DFT results

Task: estimate the r2SCAN result for RePt2 (space group P63/mmc).
Answer: unit cell volume 90.36 Å³, number of formula units Z 2 and volume per atom 15.06 Å³

Task: estimate the rigid-ion Morse (force field) result for SiO2 (space group P6322) (remark: doubtful).
Answer: unit cell volume (12 atoms) 204.1 Å³

Task: estimate the r2SCAN+D4 result for Ag4CuIn (space group P3m1).
Answer: unit cell volume 102.6 Å³ and number of formula units Z 1

Q: What does r2SCAN give for TaRu3Ge2 (space group P4/mmm)?
A: The unit cell volume is 85.74 Å³ and the number of formula units Z is 1.

Task: estimate the rev-vdW-DF2 result for BiMg2ZnTe5 (space group P3m1).
Answer: unit cell volume 301.7 Å³ and number of formula units Z 1

Task: estimate the PBEsol result for Co7Ag (space group P-6m2).
Answer: unit cell volume 89.13 Å³ and number of formula units Z 1

Task: estimate the PBEsol result for TiTaRu2 (space group P4/mmm).
Answer: unit cell volume (Z = 1) 59.06 Å³

Q: What does HSE06 give for cubic Pb2ScNbO6?
A: The unit cell volume is 535.0 Å³ and the number of formula units Z is 4.